Computed values

We ran a search for surface states (r2SCAN+rVV10) on MgZn2Be3Te6 [C2] (remark: may differ on a face or cut of like energy) and found that its theoretical in-gap extent of unoccupied surface states below the bulk CBM is 0.23 eV, its theoretical energy by which filled surface states extend into the bandgap is 0.00 eV and its theoretical part of the energy gap Eg taken up by surface states is 0.23 eV.